[DFT-LDA] WOF4 (space group P-1): E_f = -2.8 eV atom⁻¹; vs experiment: WOF4 (C2/m): formation enthalpy -1394.4 kJ/mol (298.15 K)